Within PBE+D3(BJ), AlB3N4 in Imm2, orthorhombic is found to have a volume of the unit cell (16 atoms) of 158.1 Å³. Bi2Ti2O7 in I-42d was studied in r2SCAN meta-GGA, where its volume of the unit cell equals 565.0 Å³, its number of atoms in the cell equals 44 and its volume per atom equals 12.84 Å³. YSbTe4 in P4/nmm, tetragonal was studied in DFT-LDA, where its unit cell volume equals 336.8 Å³ and its number of formula units Z equals 2. HfNi2B2 in C2/c, monoclinic was studied in r2SCAN meta-GGA, where its cell volume (Z = 4) equals 208.0 Å³. Within PET-OMat-S (machine-learned potential), HgZn3S2Te2 in R3m, rhombohedral is found to have a unit-cell volume (hexagonal axes) of 630.0 Å³, a number of atoms in the cell of 24 and a volume per atom of 26.25 Å³. Within DFT (PBEsol), In4P3Sb in R3m, rhombohedral is found to have a unit-cell volume (hexagonal axes) of 660.9 Å³, a number of formula units Z of 3 and a volume per atom of 27.54 Å³. aluminum monotelluride in R-3m, rhombohedral was studied in vdW-DF-cx, where its unit cell volume (hexagonal axes, Z = 6) equals 370.4 Å³ and its volume per atom equals 30.87 Å³. Within DFT (PBE), NiAs-type NiTe in P63/mmc is found to have a unit-cell volume of 73.86 Å³ and a number of atoms in the cell of 4. SiSe2 in P21/c was studied in DFT-LDA, where its unit-cell volume (Z = 4) equals 296.7 Å³. Within r2SCAN meta-GGA, ScNiCu2 in I4/mmm, tetragonal is found to have a volume of the unit cell (8 atoms) of 105.8 Å³. Nb6PtCd in Pm-3, cubic was studied in r2SCAN meta-GGA, where its cell volume equals 142.4 Å³ and its number of formula units Z equals 1. Within r2SCAN meta-GGA, Mg2MoO5 in C2/m is found to have a unit cell volume of 448.3 Å³, a number of formula units Z of 4 and a volume per atom of 14.01 Å³. Within r2SCAN+D4, Sr2CaS3 in P-3m1, trigonal is found to have a cell volume of 154.9 Å³ and a number of atoms in the cell of 6. TiW in Imma, orthorhombic was studied in r2SCAN meta-GGA, where its unit-cell volume (8 atoms) equals 129.3 Å³. Within r2SCAN meta-GGA, Hf2Ta2B2C3 in P-6m2, hexagonal is found to have a unit cell volume of 197.5 Å³, a number of atoms in the cell of 18 and a volume per atom of 10.97 Å³. Lu2RuIr in Fm-3m, cubic was studied in r2SCAN+rVV10, where its volume of the conventional unit cell (Z = 4) equals 289.0 Å³. Within r2SCAN+D3(BJ), HfTiS3Se in Pm is found to have a unit cell volume of 128.2 Å³ and a number of formula units Z of 1. Within r2SCAN+U, Cs3NiO2(O2)2 in P-1, triclinic is found to have a cell volume V (20 atoms) of 455.8 Å³. RuN3O3Cl in P6_3mc, hexagonal was studied in rVV10, where its volume of the conventional unit cell equals 277.6 Å³, its number of atoms in the cell equals 16 and its volume per atom equals 17.35 Å³. Within HSE06 hybrid DFT, TaMnPt2 in Fmmm is found to have a unit cell volume (16 atoms) of 247.7 Å³. Within rVV10, Heusler Co2FeGe in Fm-3m is found to have a unit cell volume (16 atoms) of 191.7 Å³. Within GFN1-xTB (tight binding), TaWMo2S8 in Cm, monoclinic is found to have a unit-cell volume (24 atoms) of 411.1 Å³. Within r2SCAN+rVV10, TiTa2C in Cmmm is found to have a cell volume of 119.8 Å³ and a number of formula units Z of 2. Within PET-OMat-S (machine-learned potential), Fe3Pt2Pd in P2/m, monoclinic is found to have a cell volume V of 77.76 Å³ and a number of formula units Z of 1. selenium trioxide in P2_1/c, monoclinic was studied in r2SCAN+D3(BJ)+SOC, where its cell volume (Z = 4) equals 229.9 Å³ and its volume per atom equals 14.37 Å³. Within r2SCAN+rVV10, lanthanum tantalum oxynitride in I2_12_12_1, orthorhombic is found to have a unit cell volume of 263.2 Å³ and a number of formula units Z of 4. Within MACE-MPA-0 (machine-learned potential), NiCu in P-6m2, hexagonal is found to have a unit cell volume (Z = 1) of 22.74 Å³. MgPdAu4 in C2/m was studied in r2SCAN meta-GGA, where its conventional cell volume equals 202.6 Å³ and its number of formula units Z equals 2. Pd7GaAs2 in I4/mmm was studied in r2SCAN meta-GGA, where its unit cell volume (Z = 2) equals 317.4 Å³. Within r2SCAN meta-GGA, Ba2PdCu2 in C2/m, monoclinic is found to have a conventional cell volume (20 atoms) of 555.0 Å³ and a volume per atom of 27.75 Å³. MgZnO2 in P-4m2 was studied in PBEsol+D3(BJ), where its volume of the conventional unit cell equals 46.95 Å³ and its number of formula units Z equals 1. Hg6Al(BF4)As2Te2F4 in P3m1 was studied in r2SCAN+rVV10, where its unit cell volume equals 430.4 Å³ and its number of formula units Z equals 1.